Simulation summary

r2SCAN meta-GGA gives tetragonal Mg₂HfIn₃ (space group #123) a volume of the unit cell (6 atoms) of 132.7 Å³.